First-principles data

normal spinel Zn2SnO4 (space group Fd-3m); MACE-MPA-0 (machine-learned potential); volume of the conventional unit cell: 670.1 Å³; number of formula units Z: 8
YBiV2O8 (space group I-4m2); r²SCAN; volume of the conventional unit cell: 332.6 Å³; number of formula units Z: 2; volume per atom: 13.86 Å³
Sr2EuSbO6 (space group R-3); r²SCAN; volume of the conventional unit cell (hexagonal axes): 434.1 Å³; number of atoms in the cell: 30; volume per atom: 14.47 Å³
GaAlB2AsP3 (space group Pm, No. 6); GGA-PBEsol; volume of the conventional unit cell (8 atoms): 130.3 Å³
ZrNb5 (space group P-3m1, No. 164); r2SCAN+rVV10; volume of the conventional unit cell (Z = 1): 111.8 Å³; volume per atom: 18.64 Å³
LaAg2SbO2Se2 (space group P4mm, No. 99); SevenNet-0 (machine-learned potential); volume of the conventional unit cell (Z = 1): 159.0 Å³
In3SbAs2 (space group Imm2, No. 44); GGA-PBEsol; volume of the conventional unit cell (12 atoms): 363.0 Å³
Au7Sn (space group Fm-3m, No. 225); HSE12; volume of the conventional unit cell: 581.6 Å³; number of formula units Z: 4
GaAl2N3 (space group Cc); r²SCAN; volume of the conventional unit cell: 257.6 Å³; number of formula units Z: 4; volume per atom: 10.73 Å³
Rb4AuBr2Cl (space group P2/m); revTPSS; volume of the conventional unit cell: 334.7 Å³; number of atoms in the cell: 8; volume per atom: 41.84 Å³
Li2ZrN2 (space group P-3m1); r²SCAN; volume of the conventional unit cell (5 atoms): 50.55 Å³; volume per atom: 10.11 Å³
BaRh2Bi2 (space group I4/mmm, No. 139); r2SCAN+rVV10; volume of the conventional unit cell: 260.6 Å³; number of atoms in the cell: 10
Ga2PAs (space group P3m1); GFN1-xTB (tight binding); volume of the conventional unit cell: 92.73 Å³; number of atoms in the cell: 4
Fe2Rh5Cu (space group I4/mmm, No. 139); MACE-MPA-0 (machine-learned potential); volume of the conventional unit cell (Z = 2): 219.6 Å³
NaH6TeO6F (space group R3); SevenNet-0 (machine-learned potential); volume of the conventional unit cell (hexagonal axes): 438.5 Å³; number of atoms in the cell: 45
Mg3Cd3Cu2O8 (space group Pmm2, No. 25); GGA-PBE; volume of the conventional unit cell: 182.0 Å³; number of formula units Z: 1